| formula | space group | functional | distance between the nearest hydrogen and oxygen atoms [Å] | distance between the nearest selenium and oxygen atoms [Å] | distance between the nearest cobalt and oxygen atoms [Å] |
|---|---|---|---|---|---|
| CoSeO3·H2O | No. 14 | r2SCAN+U+rVV10 | 0.98 | 1.67 | 2.04 |